PBEsol gives rutile chromium(IV) oxide in P42/mnm a site-resolved spin magnetic moment of Cr of 1.70 Bohr magnetons. PBE+D3 gives chromium monoboride in Cmcm a site-resolved spin magnetic moment of Cr of 0.00 Bohr magnetons.